DFT results

crystal	symmetry	theory	nearest neighbours (Pt–Si) [Å]	nearest neighbours (Ti–Si) [Å]
orthorhombic Ti3Pt4Si4	No. 71	r2SCAN	2.31	2.70